Simulation summary

* rhombohedral CoAgCu3 intermetallic (R3m, no. 160): BEEF-vdW (remark: another spin order may be lower) total magnetic moment 1.62 μB/formula unit
* Mn2Pd8P (Immm): r2SCAN meta-GGA total spin moment 0.00 μB per formula unit
* half-Heusler BiMgLi: r²SCAN+rVV10 net magnetic moment 0.00 μB per formula unit
* monoclinic Hf4Ir2In5 intermetallic (P2/m, no. 10): r2SCAN meta-GGA magnetic moment per formula unit 0.00 μB